Simulation summary

K2In2GeO6 (C2/m) | r2SCAN | number of electrons in occupied 3p states per K atom: 5.9 | K 3p-band center vs. VBM (occupied states): -12.16 eV | number of electrons in occupied 5s states per In atom: 0.6 | In 5s-band center vs. VBM (occupied states): -4.33 eV | number of electrons in occupied 5p states per In atom: 0.7 | In 5p-band center vs. VBM (occupied states): -2.69 eV
Yb2V2O7 (Fd-3m) | r²SCAN+U | size of the spin moment per ytterbium atom with spin-orbit interaction included: 0.74 μ_B | size of the spin moment per vanadium atom with spin-orbit interaction included: 0.77 μ_B | total spin moment (SOC included): 0.17 μB per formula unit
κ-Mo4Zr9S | r2SCAN | CIELAB lightness L*: 81 | CIELAB a*: 0.00 | b* value: 2 | chroma (C*ab): 2
GeSe2F5 (C2/m) | r²SCAN+rVV10 | Bader partial charge averaged over Ge sites: 2.81 e | Bader partial charge averaged over Se sites: 0.44 e | Bader partial charge averaged over F sites: -0.74 e
MgCr2F12 (P-1) | r²SCAN with spin–orbit coupling | orbital moment μL of Cr for spins parallel to [0.91 1 −0.29]: -0.009 μ_B | orbital moment μL of Cr for spins parallel to [0.96 1 0.97]: -0.033 μ_B
CdTl2K2Cl6 (C2/m) | r²SCAN+rVV10 shifted to the HSE06 gap | refractive index n at 4° from [100] (λ = 589 nm): 1.82 | refractive index along the b axis at 589 nm: 1.84 | refractive index approximately perpendicular to (001) at a wavelength of 589 nm: 1.86
Co2ZrCa (P4/mmm) | PBEsol+SOC | magnetic moment per atom: 0.1 μB/atom
Ta48Ge15S (P1) | r2SCAN | magnetic moment per atom: 0.0 μB/atom
Ta3Pb2RbO10 (P4/mmm) | r2SCAN | minimum Ta–O interatomic distance: 1.77 Å | minimum Pb–O interatomic distance: 2.64 Å | minimum Rb–O interatomic distance: 3.17 Å
PuSr2KO6 (P21/c) | r²SCAN+U | magnetic moment per atom: 0.1 μB/atom
VNb3Mn2O12 (Pc) | r²SCAN+U | energy above the convex hull: 8 meV per atom | theoretical density: 5.09 g cm⁻³
PbPdTi (F-43m) | r2SCAN | mh* (harmonic average over directions): 0.794 m_e | shear modulus (VRH average): 40.83 GPa | modulus of elasticity (Hill average): 109.9 GPa | stiffness matrix element C11: 161.7 GPa | stiffness matrix element C12: 97.72 GPa
Nb2HfGe2 (P4/mbm) | r2SCAN | average volume per atom: 17 A^3/atom
InHfScN (P-6m2) | r2SCAN | ΔHf: -1.3 eV/atom
ordered In1.5Al0.5F3 (Fmmm) | r2SCAN | conduction-band density-of-states effective mass: 1.7 m_e | effective density of states in the conduction band at 300 K: 5.8e+19 cm⁻³ | energy separation to the next conduction band: 1.78 eV | hole effective mass mp*: 0.71 m_e | mh* (DOS): 1.4 m_e | 300 K effective density of valence-band states NV: 4.1e+19 cm⁻³
AgVP2O7 (P21/c), (001) surface, ending in 2 O over P2O, 2 O and O | r²SCAN+U | outward displacement of the outermost O atoms relative to the slab centre: -0.05 Å